First-principles data

Crystal; Space group; System; Theory; Remark; Result
RhSbSe; No. 198; Cl substituting for Se; HSE06; further charges may be stable; "(1+/0) thermodynamic transition level above the valence band edge 1.14 eV; (1+/0) thermodynamic transition level below the conduction band edge 0.05 eV"
ordered Hf0.5Zr0.5O2; No. 7; Sc substituting for Hf neighboring Al substituting for Hf, ordered mixed crystal; PBE0; the host may rearrange around Al_Hf–Sc_Hf(0); (0/2−) thermodynamic transition level above the valence band edge 1.97 eV
BN; No. 216; C substituting for B neighboring C substituting for B; PBE0; "some electrons of C_B–C_B(-4) may be the host's own; C_B–C_B(-4) may not be converged"; (0/4−) thermodynamic transition level above the valence band edge 5.93 eV
MgGa4O7 (magnesium gallium oxide); No. 15; N substituting for O, Wyckoff position 8f (0.2, 0.44, 0.06); HSE06; further charges may be stable; "(0/1−) thermodynamic transition level above the valence band edge 2.28 eV; (0/1−) thermodynamic transition level below the conduction band edge 2.22 eV"